Simulation summary

When Fe11O12 (space group P-1) is calculated with HSE, the volume of the conventional unit cell (23 atoms) is 233.5 Å³ and the volume per atom is 10.15 Å³.
We ran MEAM (force field) on Ti3Pt5 (space group P4/mmm) and found that its conventional cell volume is 125.6 Å³, its number of formula units Z is 1 and its volume per atom is 15.69 Å³.
When Cu3Ga2Sb (space group P4/mmm) is calculated with PET-OMAD-S (machine-learned potential) (remark: doubtful: it relaxed to a cell whose proportions differ from the given one's by over 8%), the cell volume V (Z = 1) is 92.06 Å³.
We ran r2SCAN+rVV10 on MoSi2-type Ti2Zn (space group I4/mmm) and found that its cell volume V (Z = 2) is 95.58 Å³.
When Sn3Ge (space group C2/m) is calculated with SevenNet-0 (machine-learned potential) (remark: doubtful: it relaxed to a cell whose proportions differ from the given one's by over 8%), the unit cell volume (16 atoms) is 426.2 Å³ and the volume per atom is 26.64 Å³.
We ran r2SCAN+rVV10 on C14H14N2O2S (space group P-1) and found that its volume of the conventional unit cell is 623.0 Å³ and its number of formula units Z is 2.
When Ti2V6C4AsP3 (space group Cm) is calculated with PET-OMat-S (machine-learned potential), the cell volume V is 374.3 Å³ and the number of atoms in the cell is 32.
We ran r²SCAN on LaIrTe (space group Pnma) and found that its cell volume V (12 atoms) is 298.0 Å³.
We ran r2SCAN+U+rVV10 on Cs2CuMnBr6 (space group Cmc21) and found that its unit cell volume (Z = 4) is 1220 Å³.
We ran r²SCAN on Be4Te3Se (space group I-42m) and found that its cell volume is 339.0 Å³ and its number of formula units Z is 2.
When GaAl3AsSb3 (space group Amm2) is calculated with PBEsol+D3(BJ), the cell volume is 426.7 Å³ and the number of atoms in the cell is 16.
We ran GGA-PBE on CdI2-type MnI2 and found that its unit cell volume is 115.8 Å³ and its number of formula units Z is 1.